With r2SCAN meta-GGA, we obtain for IrRuF$_{6}$ [R$\bar{3}$] a vibrational entropy S$_{vib}$ at T = 50 K of 12.8 J/(mol K), a vibrational entropy S$_{vib}$ at T = 100 K of 44.8 J/(mol K), a vibrational entropy S$_{vib}$ at T = 200 K of 113.6 J/(mol K), a vibrational entropy S$_{vib}$ at T = 298 K of 172.0 J/(mol K), a vibrational entropy S$_{vib}$ at T = 600 K of 295.2 J/(mol K) and a vibrational entropy S$_{vib}$ at T = 1000 K of 393.6 J/(mol K). Calculations on Ti$_{3}$ZnN$_{2}$ [P6$_{3}$/mmc] with r2SCAN meta-GGA yield an E_above_hull of 43 meV/atom, an E$_{coh}$ per atom of 5.59 eV atom⁻¹, a total DOS at the Fermi energy of 0.38 per eV per atom, a γ$_{band}$ of 5.40 mJ/(mol K²) and a crystallographic density D$_{x}$ of 5.53 g/cm3. Calculations on Ag3SnF8 [C222] with r2SCAN meta-GGA yield an E_above_hull of 69 meV/atom, an E$_{coh}$ per atom of 3.39 eV atom⁻¹, a total DOS at the Fermi energy of 0.44 per eV per atom, a γ$_{band}$ of 12.5 mJ/(mol K²), a crystallographic density D$_{x}$ of 4.61 g/cm3 and a heat of formation with spin-orbit effects included of -1.811 eV atom⁻¹. Calculations on Ru$_{10}$Mo$_{3}$Sc$_{3}$B$_{4}$ [Amm2] with r2SCAN meta-GGA yield an E_above_hull of 0.0 meV/atom, an E$_{coh}$ per atom of 6.32 eV atom⁻¹, a total DOS at the Fermi energy of 0.30 per eV per atom, a γ$_{band}$ of 14.2 mJ/(mol K²) and a crystallographic density D$_{x}$ of 9.30 g/cm3.